When Cs1 Cu1 S1 in Cmcm is calculated with PET-OMat-S (machine-learned potential), the volume of the conventional unit cell is 413.7 Å³, the number of formula units Z is 4 and the volume per atom is 34.47 Å³.

When K1 Li1 S1 in P4/nmm is calculated with PET-OMAD-S (machine-learned potential), the unit cell volume is 125.9 Å³ and the number of atoms in the cell is 6.

We ran MEAM (force field) on Ni3 Ti2 in Cmcm (remark: doubtful: it relaxed to a cell whose proportions differ from the given one's by over 8%) and found that its volume of the unit cell is 261.2 Å³ and its number of atoms in the cell is 20.

We ran GGA-PBE on Ge1 O4 W1 in Pmn21 and found that its volume of the unit cell is 127.4 Å³ and its number of formula units Z is 2.

We ran DFT-LDA on Heusler MnCo2Sb and found that its cell volume V is 201.1 Å³ and its number of formula units Z is 4.

When rock-salt LaAs in Fm-3m is calculated with PET-OMAD-S (machine-learned potential), the unit cell volume is 231.3 Å³ and the number of atoms in the cell is 8.

When O2 Si1 in P3121 is calculated with r²SCAN+rVV10, the unit cell volume is 110.3 Å³ and the number of atoms in the cell is 9.

We ran r2SCAN meta-GGA on As2 Ba3 N1 in P-62m and found that its volume of the unit cell (Z = 2) is 368.9 Å³.

We ran rev-vdW-DF2 on SnSb2Te4 in R-3m and found that its unit cell volume (hexagonal axes, 21 atoms) is 685.4 Å³.

We ran r²SCAN+rVV10 on Bi1 Ga2 O5 in Pnma and found that its unit-cell volume (64 atoms) is 736.0 Å³ and its volume per atom is 11.50 Å³.

We ran r²SCAN+rVV10 on N1 Ni4 O11 Rb2 in P3m1 and found that its unit cell volume (18 atoms) is 266.0 Å³ and its volume per atom is 14.78 Å³.

When Cd1 N6 in C2 is calculated with optB88-vdW, the unit cell volume is 384.0 Å³ and the number of atoms in the cell is 28.

When AgCuAl2Se4 in I-42m is calculated with BEEF-vdW, the unit cell volume is 387.0 Å³, the number of formula units Z is 2 and the volume per atom is 24.19 Å³.

When C2 Ge1 In1 Ti4 in P-6m2 is calculated with SevenNet-0 (machine-learned potential), the cell volume (8 atoms) is 114.7 Å³.

We ran r2SCAN meta-GGA on Cs3K3TeS2Se3 in R3 and found that its conventional cell volume (hexagonal axes) is 1459 Å³ and its number of atoms in the cell is 36.

When Cd8SeTe7 in Pmm2 is calculated with DFT-LDA, the unit cell volume is 523.4 Å³ and the number of atoms in the cell is 16.

When Ba2Ag5Ga4 in C2/m is calculated with r2SCAN meta-GGA, the unit cell volume (Z = 2) is 529.3 Å³ and the volume per atom is 24.06 Å³.

When O8 Ti3 W1 in Cmmm is calculated with MACE-MPA-0 (machine-learned potential), the cell volume V (24 atoms) is 266.9 Å³.

When Li1 Mo1 Ta2 in P4/mmm is calculated with r²SCAN+SOC, the cell volume is 64.39 Å³ and the number of atoms in the cell is 4.

When Bi7 Cu7 O8 Ru1 Se8 Sr1 in Pm is calculated with r2SCAN meta-GGA, the unit cell volume is 568.3 Å³ and the number of atoms in the cell is 32.

When Nb1 Ta1 Ti10 in C2/m is calculated with vdW-DF2, the volume of the unit cell is 435.7 Å³ and the number of formula units Z is 2.

We ran rev-vdW-DF2 on Nb1 Se6 Te2 V3 in P3m1 and found that its conventional cell volume (Z = 1) is 262.1 Å³.

We ran rev-vdW-DF2 on Br1 Cl2 F4 I1 K4 in Amm2 and found that its unit cell volume is 581.7 Å³, its number of formula units Z is 2 and its volume per atom is 24.24 Å³.

When Ca1 Ir1 La2 in R3m is calculated with HSE06 hybrid DFT, the unit cell volume (hexagonal axes, 12 atoms) is 460.4 Å³ and the volume per atom is 38.36 Å³.

When Ge1 Zr1 in Fm-3m is calculated with GGA-PBEsol, the volume of the unit cell (8 atoms) is 158.5 Å³.

We ran EAM (force field) on hexagonal close-packed Ag and found that its conventional cell volume (2 atoms) is 34.00 Å³.

When Al2 Ga1 Sb3 in Immm is calculated with HSE06 hybrid DFT, the unit-cell volume is 273.8 Å³ and the number of formula units Z is 2.

When LiInSi2O6 in C2/c is calculated with HSE06 hybrid DFT, the volume of the unit cell is 453.7 Å³, the number of formula units Z is 4 and the volume per atom is 11.34 Å³.

We ran r²SCAN+rVV10 on Si2O3Cl2 in P321 and found that its cell volume V (Z = 1) is 161.1 Å³.

When Al1 B6 Fe7 in P-1 is calculated with r2SCAN meta-GGA, the conventional cell volume (Z = 2) is 245.8 Å³.

When Br3 Ca1 Mg1 P1 Sn1 in Pmmm is calculated with r2SCAN meta-GGA, the conventional cell volume is 194.2 Å³ and the number of formula units Z is 1.

When Co4 Ta5 W1 in P4/mmm is calculated with EAM (force field), the volume of the conventional unit cell is 147.7 Å³ and the number of atoms in the cell is 10.